First-principles data

SrCa<sub>2</sub>Cu<sub>2</sub>Si<sub>2</sub> (space group R-3m, No. 166) | r2SCAN | reflectance (λ = 450 nm) 49 % | reflectance (λ = 550 nm) 57 % | reflectance (λ = 633 nm) 53 % | reflectance (λ = 650 nm) 52 %
Cs<sub>3</sub>PbMn<sub>2</sub>Cl<sub>9</sub> (space group P-3m1, No. 164) | r2SCAN+U+rVV10 | electron DOS effective mass 1.0 m_e | effective density of states in the conduction band at 300 K 2.6e+19 cm⁻³ | gap to the next-higher conduction band in the same spin channel 0.36 eV | effective hole mass 1.6 m_e | density-of-states mass m<sub>d</sub>* for holes 2.7 m_e | valence-band effective DOS at 300 K 1.1e+20 cm⁻³